{"compound": "Cr5Co", "space_group": "Cmmm", "method": "DFT-PBEsol", "remark": "not the ground state", "conventional cell volume [Å³]": 132.6, "number of atoms in the cell": 12}
{"compound": "Li3BC2", "space_group": "P-3m1", "method": "vdW-DF-cx", "conventional cell volume [Å³]": 115.6, "number of atoms in the cell": 12, "volume per atom [Å³]": 9.630}
{"compound": "Zr₂NiGa₈", "space_group": "P4/mmm, No. 123", "method": "DFT-r2SCAN", "conventional cell volume (Z = 1) [Å³]": 180.7}
{"compound": "SrCm₂HfO₆", "space_group": "P2₁, No. 4", "method": "DFT-r2SCAN", "conventional cell volume (20 atoms) [Å³]": 293.6, "volume per atom [Å³]": 14.68}
{"compound": "TlAt", "space_group": "Fm3̄m, No. 225", "method": "DFT (LDA)", "conventional cell volume [Å³]": 329.4, "number of atoms in the cell": 8}
{"compound": "ZnSiO₃", "space_group": "C2/m, No. 12", "method": "DFT-PBE", "conventional cell volume (20 atoms) [Å³]": 196.8}
{"compound": "Sr₂₃CePoTe₇O₄₈", "space_group": "P1̄, No. 2", "method": "r²SCANh", "conventional cell volume (80 atoms) [Å³]": 1194}
{"compound": "Y2Ir3Ga", "space_group": "P63/mmc", "method": "PET-MAD-S 1.6 (machine-learned potential)", "conventional cell volume [Å³]": 213.9, "number of atoms in the cell": 12}
{"compound": "NiCu₂", "space_group": "Fm3̄m, No. 225", "method": "DFT-PBE", "conventional cell volume [Å³]": 166.5, "number of formula units Z": 4}
{"compound": "Mg₂ScAl₃O₈", "space_group": "R3̄m, No. 166", "method": "PET-MAD-S 1.6 (machine-learned potential)", "conventional cell volume (hexagonal axes) [Å³]": 421.8, "number of atoms in the cell": 42, "volume per atom [Å³]": 10.04}
{"compound": "Zr6CuGa2", "space_group": "P-62m", "method": "DFT-PBEsol", "conventional cell volume [Å³]": 176.0, "number of atoms in the cell": 9}
{"compound": "Fe₃CoNi₂Ge₃", "space_group": "Amm2, No. 38", "method": "DFT-PBEsol", "conventional cell volume [Å³]": 217.2, "number of formula units Z": 2, "volume per atom [Å³]": 12.07}
{"compound": "Li2Zn3Ge6O16", "space_group": "P21", "method": "DFT-r2SCAN", "conventional cell volume [Å³]": 551.9, "number of formula units Z": 2}
{"compound": "InNbCl₆", "space_group": "P312, No. 149", "method": "r²SCAN+rVV10", "conventional cell volume [Å³]": 223.4, "number of formula units Z": 1}
{"compound": "Na₃Mg₂BiO₆", "space_group": "C2/m, No. 12", "method": "DFT-r2SCAN", "conventional cell volume [Å³]": 275.9, "number of atoms in the cell": 24}
{"compound": "K₂NaOsO₆", "space_group": "Fm3̄m, No. 225", "method": "DFT-PBE", "conventional cell volume [Å³]": 605.2, "number of formula units Z": 4}
{"compound": "YAl₂Ga₆", "space_group": "P6/mmm, No. 191", "method": "DFT-PBEsol", "conventional cell volume [Å³]": 163.6, "number of formula units Z": 1}
{"compound": "stannite Cu₂CdGeSe₄", "space_group": "I4̄2m, No. 121", "method": "DFT-PBEsol", "conventional cell volume (16 atoms) [Å³]": 363.5}
{"compound": "SbAlB₂P₄", "space_group": "Pm, No. 6", "method": "PET-OMat-S (machine-learned potential)", "conventional cell volume (Z = 1) [Å³]": 135.5}
{"compound": "BaIrCu", "space_group": "C2/m, No. 12", "method": "DFT-r2SCAN", "conventional cell volume (Z = 4) [Å³]": 294.2}
{"compound": "BeZn2TeSe2", "space_group": "Cm", "method": "DFT-PBEsol", "conventional cell volume (24 atoms) [Å³]": 534.0}
{"compound": "ScIrNiIn", "space_group": "F-43m", "method": "MACE-MPA-0 (machine-learned potential)", "conventional cell volume (16 atoms) [Å³]": 262.6, "volume per atom [Å³]": 16.41}
{"compound": "HB₃O₅", "space_group": "P2₁, No. 4", "method": "DFT-r2SCAN", "conventional cell volume [Å³]": 257.0, "number of atoms in the cell": 36}
{"compound": "MoAlO₄", "space_group": "Cmmm, No. 65", "method": "DFT-PBEsol", "conventional cell volume (12 atoms) [Å³]": 118.2}